DFT results

At the PBE level, DyCo2Ge2 in I4/mmm, tetragonal shows a cell volume of 158.3 Å³, a number of atoms in the cell of 10 and a volume per atom of 15.83 Å³.
According to vdW-DF-cx, sodium trihydrogen selenite (NaH3Se2O6) in P21/c, monoclinic has a cell volume (Z = 2) of 282.7 Å³.
According to MACE-MPA-0 (machine-learned potential), TiAsH in F-43m, cubic has a cell volume (12 atoms) of 186.5 Å³ and a volume per atom of 15.54 Å³.
At the rev-vdW-DF2 level, thallium hafnium bromide (Tl2HfBr6) in P4/mnc, tetragonal shows a cell volume (18 atoms) of 573.1 Å³.
According to r2SCAN+rVV10, MnNi6Cu in P4/mmm, tetragonal has a cell volume (8 atoms) of 86.54 Å³.
At the r2SCAN level, TmMnCo2Si2 in Pmn21, orthorhombic shows a cell volume of 173.0 Å³, a number of formula units Z of 2 and a volume per atom of 14.42 Å³.
At the PBE level, Ba2BiInS5 in Cmc21, orthorhombic shows a cell volume of 1011 Å³ and a number of formula units Z of 4.
According to MACE-MPA-0 (machine-learned potential), Sc2RhAu in P4/mmm has a cell volume of 72.90 Å³ and a number of atoms in the cell of 4.
According to r2SCAN, YNi in P21/m, monoclinic has a cell volume of 80.44 Å³ and a number of formula units Z of 2.
According to RPBE, SiGe in C2/c, monoclinic has a cell volume (16 atoms) of 365.9 Å³.
According to LDA, MgCdSn2O6 in Cm, monoclinic has a cell volume of 251.6 Å³ and a number of formula units Z of 2.
At the r2SCANh level, Ruddlesden–Popper Sr4Ti3O10 shows a cell volume of 425.7 Å³ and a number of formula units Z of 2.
At the PBEsol level, Ti6Ru5Ir in Immm, orthorhombic shows a cell volume (24 atoms) of 340.3 Å³ and a volume per atom of 14.18 Å³.
According to HSE06, Ru2Al3 in I4/mmm, tetragonal has a cell volume of 134.1 Å³ and a number of formula units Z of 2.
According to PBE+U, EuGd2F8 in C2/m, monoclinic has a cell volume of 315.7 Å³ and a number of atoms in the cell of 22.
At the r2SCAN level, LiEu3N2 in R-3m shows a cell volume (hexagonal axes) of 403.7 Å³ and a number of atoms in the cell of 18.
According to r2SCANh, Ga3Nb12BO36 in Cm, monoclinic has a cell volume of 1225 Å³ and a number of formula units Z of 2.
According to r2SCAN, PrB2C2 in P4/mbm has a cell volume of 113.3 Å³ and a number of formula units Z of 2.
According to PET-OMAD-S (machine-learned potential), K2AgInCl6 in Fm-3m, cubic has a cell volume (Z = 4) of 1082 Å³ and a volume per atom of 27.05 Å³.
At the PET-OMat-S (machine-learned potential) level, Fe2IrAl3 in P4/mmm, tetragonal shows a cell volume of 74.92 Å³ and a number of atoms in the cell of 6.
At the r2SCAN+U level, Cu2Sc2O5 in Pna21, orthorhombic shows a cell volume (Z = 4) of 403.6 Å³.
At the r2SCAN+rVV10 level, LiMnUSe4 in Imma, orthorhombic shows a cell volume of 683.8 Å³, a number of formula units Z of 4 and a volume per atom of 24.42 Å³.
According to MS2, calcium hexaboride (CaB6) in Pm-3m, cubic has a cell volume (Z = 1) of 70.52 Å³.
According to rVV10, C4H12I4N2 in P-1, triclinic has a cell volume (22 atoms) of 316.0 Å³.